Sc3PbTe6 [C2/m, No. 12]; DFT (PBEsol); ρ_calc 5.77 g/cm³; ΔE vs. competing phases 52 meV/atom; D(EF) 0.22 per eV per atom
Pb6Cu2S7 [R-3]; DFT (r2SCAN); ρ_calc 7.23 g/cm³; ΔE vs. competing phases 30 meV/atom; cohesive energy (E_coh) 3.56 eV atom⁻¹